Computed values

## Ge2N2O [Cc]
r²SCAN results
conventional cell volume (20 atoms): 265.2 Å³
volume per atom: 13.26 Å³

## BaHo2NiO5 [Immm]
r2SCAN+U results
conventional cell volume: 242.8 Å³
number of atoms in the cell: 18
volume per atom: 13.49 Å³

## IrNiCu [P3m1]
GGA-PBEsol results
conventional cell volume: 36.73 Å³
number of formula units Z: 1
volume per atom: 12.24 Å³

## Cl2MnO2Sr2 [I4/mmm]
r²SCAN results
conventional cell volume (Z = 2): 261.0 Å³
volume per atom: 18.64 Å³

## Gd3HfO [P-4m2]
HSEsol results
conventional cell volume: 113.9 Å³
number of atoms in the cell: 5

## CoIrNiSi6 [P3m1]
PET-OMat-S (machine-learned potential) results
conventional cell volume (9 atoms): 125.3 Å³

## As3Ga6P2Sb [Cm]
r²SCAN results
conventional cell volume: 546.8 Å³
number of atoms in the cell: 24
volume per atom: 22.79 Å³

## rock-salt tin arsenide
r2SCAN+rVV10 results
conventional cell volume: 187.6 Å³
number of atoms in the cell: 8

## rhombohedral tungsten disulfide
optB88-vdW results
conventional cell volume (hexagonal axes): 165.9 Å³
number of formula units Z: 3

## Cs3Ge4Li [Pnma]
PET-OMat-S+D3(BJ) (machine-learned potential) results
conventional cell volume: 1099 Å³
number of formula units Z: 4

## AlCl4Hg3 [P-1]
r2SCAN+D4 results
conventional cell volume (16 atoms): 456.8 Å³

## NaSScTe [R3m]
BLYP results
conventional cell volume (hexagonal axes): 309.8 Å³
number of atoms in the cell: 12

## As4S3Se2 [C2/c]
PET-OMAD-S+D3(BJ) (machine-learned potential) results
conventional cell volume: 804.9 Å³
number of atoms in the cell: 36

## CrIrNiPt [Pmmm]
HISS results
remark: doubtful
conventional cell volume (Z = 1): 55.11 Å³

## AlGaTi [P-6m2]
GGA-PBEsol results
conventional cell volume: 46.29 Å³
number of atoms in the cell: 3

## NSn2 [I41/amd]
GGA-PBEsol results
conventional cell volume: 216.2 Å³
number of atoms in the cell: 12